DFT results

Calculations on the (0001) surface of Fe$_{2}$Ga$_{3}$ (P$\bar{3}$m1) (4.9 Å film) with PBEsol+DMFT yield an electronic heat capacity coefficient γ of 132.70 mJ/(mol K²).
With PBEsol+DMFT, we obtain for La$_{3}$Ni$_{2}$N$_{3}$P$_{2}$ (I4/mmm) an electronic heat capacity coefficient γ of 5.32 mJ/(mol K²).
With PBEsol+DMFT, we obtain for VSn4 (I-42m) an electronic heat capacity coefficient γ of 15.605 mJ/(mol K²).
With PBEsol+DMFT, we obtain for the (100) surface of Hf$_{2}$CoSn (P2$_{1}$/m) (16.3 Å film) an electronic heat capacity coefficient γ of 8.424 mJ/(mol K²).